Calculated properties

rhombohedral Al1 Hf2 Na1 O6 [#146]
functional: r²SCAN+rVV10
formation enthalpy: -3.4 eV per atom

ZnFeF5·2H2O [Imma]
functional: r²SCAN+U
formation enthalpy: -1.9 eV per atom

tetragonal As1 Bi4 La5 [#139]
functional: r²SCAN+rVV10
formation enthalpy: -1.4 eV per atom

LuP3O9 [Cc]
functional: r²SCAN
formation enthalpy: -2.7 eV per atom

tetragonal Ag1 Ba1 Cu1 Sb2 [#129]
functional: r²SCAN
formation enthalpy: -0.6 eV per atom

LaPd6Au5 [Immm]
functional: r²SCAN
formation enthalpy: -0.4 eV per atom

K2Al2Se3S [P1]
functional: PET-MAD-S 1.6 (machine-learned potential)
formation enthalpy: -1.4 eV per atom

rhombohedral C6 Nb7 Zn2 [#166]
functional: PBEsol
formation enthalpy: -0.5 eV per atom

orthorhombic Br1 Cl2 Mn1 Na1 [#63]
functional: r²SCAN+U
formation enthalpy: -1.7 eV per atom

tetragonal Ba1 Li2 Si1 Te4 [#121]
functional: r²SCAN
formation enthalpy: -1.1 eV per atom

orthorhombic Ga1 Nb1 Zn1 [#38]
functional: r²SCAN
formation enthalpy: -0.3 eV per atom

triclinic B1 Cu2 Ga1 Se1 Te3 [#1]
functional: PET-MAD-S 1.6 (machine-learned potential)
formation enthalpy: -0.2 eV per atom

LaSi3As5 [Pnma]
functional: r²SCAN+rVV10
formation enthalpy: -0.5 eV per atom

orthorhombic VO(SO₄)·H₂O [#19]
functional: r²SCAN+U
formation enthalpy: -1.7 eV per atom

MgCd2AsClI2 [Pm]
functional: r²SCAN
formation enthalpy: -0.9 eV per atom

monoclinic Pm1 S6 Tb3 [#11]
functional: r²SCAN
formation enthalpy: -2.4 eV per atom

cubic H6 Pd1 Rb2 [#225]
functional: r²SCAN+SOC
remark: doubtful: it includes the strain energy of another functional's geometry
formation enthalpy: -0.3 eV per atom

tetragonal Cu1 Fe2 Rh1 [#123]
functional: r²SCAN
formation enthalpy: 0.0 eV per atom

AgGeP2 [I-42d]
functional: HSE06
formation enthalpy: 0.1 eV per atom

BiSbO4 [Cmc21]
functional: PBEsol
formation enthalpy: -1.4 eV per atom

orthorhombic Cr2 In1 Si1 [#38]
functional: r²SCAN
formation enthalpy: 0.2 eV per atom

triclinic Fe1 N3 Np1 Rb1 [#2]
functional: r²SCAN
formation enthalpy: -0.7 eV per atom

monoclinic Cs2 S2 Se1 Sn1 [#12]
functional: r²SCAN+rVV10
formation enthalpy: -1.1 eV per atom

orthorhombic Ge3 Sn1 Te4 [#47]
functional: MS2
remark: doubtful: it includes the strain energy of another functional's geometry
formation enthalpy: -0.1 eV per atom

orthorhombic Ca2 Hf2 O3 S3 [#42]
functional: HSE06
remark: doubtful: it includes the strain energy of another functional's geometry
formation enthalpy: -2.7 eV per atom

Zn2MoO4(TeO3) [P21]
functional: RPBE
remark: it relaxed far from the starting structure
formation enthalpy: -1.5 eV per atom

monoclinic Ca2 N4 Nb1 Zr1 [#10]
functional: r²SCAN
formation enthalpy: -1.6 eV per atom

Ni3Li [Pm-3m]
functional: r²SCAN
formation enthalpy: 0.1 eV per atom

cubic La1 O24 Sr7 Ti8 [#221], spin-restricted
functional: r²SCAN
formation enthalpy: -3.5 eV per atom

cubic F6 In2 Si1 [#225]
functional: r²SCAN
formation enthalpy: -2.7 eV per atom

Ti4MoNi3 [Pmmm]
functional: r²SCAN
formation enthalpy: -0.3 eV per atom

MgCd2Zn3Te6 [Pmm2]
functional: PBEsol
formation enthalpy: -0.4 eV per atom